Crystal; Symmetry; Method; Result
CdSiAsP; Cc; r2SCAN with spin–orbit coupling; "valence spin splitting 7 meV; valence spin splitting coefficient α 0.23 eV Å; conduction spin splitting 0.00 meV; conduction spin splitting coefficient α 0.10 eV Å"
C13H12N2O2; Cc; r2SCAN with spin–orbit coupling; "valence spin splitting 0.00 meV; conduction spin splitting 0.00 meV"